Calculated properties

DFT-r2SCAN gives trigonal NaCaLaH₆ (sodium calcium lanthanum hydride) in P3 a Na root mean square displacement (1D RMSD) at 298 K of 0.224 angstrom, a Ca root mean square displacement (1D RMSD) at 298 K of 0.096 angstrom, a La root mean square displacement (1D RMSD) at 298 K of 0.085 angstrom and a H root mean square displacement (1D RMSD) at 298 K of 0.165 angstrom.
r2SCAN+rVV10 with HSE06 band edges predicts that Eu_Ca in orthorhombic Sr₂CaP₂ (strontium calcium phosphide) in Ibam (optimal growth conditions for forming the defect) has a formation energy at the VBM for charge state +1 of -0.16 eV, a formation energy at the VBM for charge state 0 of 0.22 eV and a formation energy at the VBM for charge state -1 of 2.27 eV.
r2SCAN+rVV10 gives AlSiPo in R-3m a Bader partial charge averaged over Al sites of 1.80 e, a Bader partial charge averaged over Si sites of -0.56 e and a Bader partial charge averaged over Po sites of -1.24 e.
DFT-r2SCAN gives tetragonal LaMg₂Ga₂ intermetallic in I4/mmm (remark: metallic, and in good metals electrons carry most of the heat) a K/G of 1.30, a longitudinal sound velocity of 5.02 km s⁻¹, a transverse sound velocity of 3.09 km s⁻¹, a mean sound speed of 3.41 km s⁻¹, a Debye temp. of 358 K and a theoretical minimum κ_L of 0.77 W/(m K).
DFT-r2SCAN gives triclinic Ca₄MnN₄ (calcium manganese nitride) in P1̄ an E_f of -0.96 eV per atom.
HSEsol+SOC predicts that rhombohedral ordered Mo₁.₅W₁.₅Si in R32 has a V/N of 14.3 Å³ per atom.
r2SCAN with HSE06 band edges predicts that S on P's site in CuIn2PS2 in I-4m2 (in the growth that favours it most) has a formation energy at the VBM for charge state +1 of -0.54 eV and a formation energy at the VBM for charge state 0 of 0.43 eV.
DFT-r2SCAN predicts that tetragonal CaMg₁₄ZnO₁₆ (calcium magnesium zinc oxide) in P4/mmm has an electron Fröhlich parameter α_e of 1.83, an electron polaron stabilization energy of 155 meV, a polaronic electron mass of 0.53 m0, a Frohlich coupling strength for holes of 5.37 and a mean polar LO phonon energy of 83 meV.
DFT-r2SCAN gives rhombohedral Y₂Mg₂In intermetallic in R3̄m a resistivity–mean free path product along the worst axis of 17.0 ×10⁻¹⁶ Ω m².
DFT-r2SCAN predicts that tetragonal Rh₄Zn intermetallic in I4/m has a V/N of 13.6 Å³ per atom.
r2SCAN+rVV10 predicts that monoclinic Ba₃InP (barium indium phosphide) in C2/m has a ρ_calc of 4.49 g cm⁻³.
r2SCAN+rVV10 gives a-Sr₂₀Ti₂₀O₆₀ (at.%) (remark: a learned potential made the glass; this method failed its lab check; its conductivities tend to be low) an Allen–Feldman κ at 600 K of 0.810 W/(m K).
DFT-r2SCAN gives orthorhombic YIrGa intermetallic in Pnma a number of electrons in occupied 4p states per Ga atom of 2.2 and a gallium 4p band centre (filled states only, Fermi level at zero) of -3.12 eV.
DFT-r2SCAN predicts that tetragonal NiRhSn₄ intermetallic in P4/mmm has an elastic constant C11 of 151 GPa, an elastic constant C12 of 84.4 GPa, an elastic constant C13 of 74.4 GPa, an elastic constant C33 of 162 GPa, an elastic constant C44 of 39.5 GPa and an elastic constant C66 of 42.3 GPa.
DFT-r2SCAN gives hexagonal Hf₂BBi in P6₃/mmc a L* (CIELAB colour) of 81, a CIELAB a* of -1, a b* (CIELAB color) of 8 and a chroma C* of 8.
r2SCAN with HSE06 band edges predicts that HfNi2Si2 on InP(110) (remark: this method failed its lab check) has an n-type Schottky barrier height of 0.19 eV and a p-type Schottky barrier height of 1.15 eV.
DFT-r2SCAN gives the (101) surface of Sr2ZnSi2O7 in P-421m (ending in O (out of SiO3) over Sr, SiO2 (out of SiO3) and ZnO, from the bulk band edges) a surface ionization potential (IP) of 5.93 eV.
DFT-PBEsol gives Sc4OSe3 in Cmmm (on the lattice of Sc4CSe3) (remark: doubtful) a total EPC strength λ of 0.342 and an electronic mean free path at T = 300 K of 3.530 nm.
DFT-PBEsol predicts that orthorhombic Sc₂Al₂AsS₃ in Imm2 has a V/N of 17.7 Å³ per atom.
r2SCAN+rVV10 predicts that monoclinic La₄SiAs₂S in P2/m has an electric field gradient V_zz at Si of 0.67 ×10²¹ V/m², a η of the EFG at Si of 0.98, an electric field gradient V_zz at S of -0.91 ×10²¹ V/m², a η of the EFG at S of 0.63, an absolute value of eQV_zz/h at the sulfur nucleus of 1.53 MHz and a highest pure quadrupole resonance frequency of sulfur of 0.813 MHz.
DFT-r2SCAN predicts that monoclinic Cr₈Co₆PdPt intermetallic in P2/m has a ρ_calc of 9.031 g cm⁻³, an average nearest-neighbour interatomic distance of 2.441 angstrom, a cell parameter a of 7.118 angstrom, a cell parameter along the b axis of 4.109 angstrom, a lattice constant c of 7.139 angstrom and a conventional unit cell angle β of 109.4 deg.
r2SCAN+rVV10 gives rhombohedral La₈GeAs₃Te₄ in R3̄m a tellurium 5s band centre (filled states only, Fermi level at zero) of -11.88 eV, a number of electrons in occupied 5p states per Te atom of 4.4 and a tellurium 5p band centre (filled states only, Fermi level at zero) of -3.61 eV.
r2SCAN+rVV10 predicts that TlCl2 in I41/a has a heat capacity per unit mass at constant volume and 298 K of 0.261 J g⁻¹ K⁻¹.
DFT-r2SCAN predicts that monoclinic Sr₈Ir₂In intermetallic in C2/m has a number of electrons in occupied 5d states per Ir atom of 8.9, an iridium 5d band centre (filled states only, Fermi level at zero) of -1.76 eV, a number of electrons in occupied 5s states per In atom of 1.7, an indium 5s band centre (filled states only, Fermi level at zero) of -5.07 eV, a number of electrons in occupied 5p states per In atom of 3.4 and an indium 5p band centre (filled states only, Fermi level at zero) of -1.01 eV.
DFT-r2SCAN gives cubic YZrAl₄ intermetallic in F4̄3m an E_f of -0.58 eV per atom.
DFT-r2SCAN predicts that orthorhombic Cr₂W₃O₁₂ (chromium tungsten oxide) in Pbcn has a net spin moment of 0.00 μ_B/atom.
DFT-HSE06 predicts that O_F in triclinic CaSn₂F₆ (calcium tin fluoride) in P1̄ (Wyckoff site 2i, x = 0.41, y = 0.94, z = 0.11) (remark: further charges may be stable) has a (+1/+3) thermodynamic transition level above the valence band edge of 0.38 eV, a (+1/+3) thermodynamic transition level below the conduction band edge of 3.92 eV, a (-1/+1) thermodynamic transition level above the valence band edge of 1.64 eV and a (-1/+1) thermodynamic transition level below the conduction band edge of 2.66 eV.
r2SCAN shifted to the HSE06 gap predicts that cubic La₃Cu₃As₄ (lanthanum copper arsenide) in I4̄3d has a coefficient of direct absorption for 589 nm light of 45 per μm and an ideal solar cell efficiency η (thickness L = 0.5 μm, direct absorption) of 25.7 %.
r2SCAN+rVV10 gives amorphous 36.1Ga₂O₃·44.9ZnO·19WO₃ (remark: a learned potential made the glass) a site-averaged Ga Born charge of 2.98 e, a site-averaged O Born charge of -1.96 e, a site-averaged W Born charge of 5.15 e and a site-averaged Zn Born charge of 2.22 e.
DFT-HSE06 gives orthorhombic Cu₂ZnPbS₂Se₂ in Fmm2 a V/N of 22.4 Å³ per atom.
DFT-r2SCAN predicts that the interface between Ni₃Pt and ZrO₂ (remark: a learned potential made the glass; this method failed a lab check: effective work function on HfO₂) has an effective work function of the metal on the dielectric of 4.56 eV.
DFT (LDA) predicts that orthorhombic AuSb (gold antimonide) in Cmcm (remark: doubtful: it relaxed to a cell whose proportions differ from the given one's by over 8%) has a Drude ħω_p (rms average over x, y and z) of 6.940 eV and a mean ρ_0 × λ over crystal directions of 10.88 10⁻¹⁶ Ω m².